Calculated properties

| Formula | Symmetry | Functional | Result |
|---|---|---|---|
| VMoB2 | Amm2, #38 | PET-OMat-S (machine-learned potential) | volume of the unit cell (Z = 2) 77.96 Å³ |
| TaRh2Cu | Fm-3m | HSE06 hybrid DFT | volume of the unit cell 225.5 Å³; number of formula units Z 4 |
| La3TiSc2O9 | Cmmm, #65 | MACE-MPA-0 (machine-learned potential) | volume of the unit cell (Z = 2) 392.8 Å³ |
| Bi4Nb3O12Cl3 | P1, #1 | r²SCAN+D4 | unit-cell volume 351.8 Å³; number of atoms in the cell 22; volume per atom 15.99 Å³ |
| ordered InGa0.5Al0.5O3 | Cm, #8 | DFT (PBEsol) | volume of the conventional unit cell 231.4 Å³; number of atoms in the cell 20; volume per atom 11.57 Å³ |
| NaTi2I6 | C2, #5 | r²SCAN+U+rVV10 | cell volume 638.5 Å³; number of atoms in the cell 18 |
| Ba2InO4 | I4/mmm, #139 | DFT (PBEsol) | volume of the conventional unit cell 232.7 Å³; number of formula units Z 2 |
| MoVS3Te | P3m1 | rVV10 | unit cell volume (6 atoms) 120.8 Å³ |
| KTlLiRhF6 | F-43m, #216 | HSE06 hybrid DFT | unit-cell volume 556.7 Å³; number of formula units Z 4 |
| Hf2V3Co | R-3m, #166 | r²SCAN+rVV10 | unit cell volume (hexagonal axes, 18 atoms) 275.4 Å³ |
| VBr3 | C2/c, #15 | r²SCAN+U+rVV10 | cell volume V (16 atoms) 452.6 Å³ |
| LiNbO3 | P21/c | PET-MAD-S 1.6 (machine-learned potential) | cell volume V 478.2 Å³; number of formula units Z 8; volume per atom 11.96 Å³ |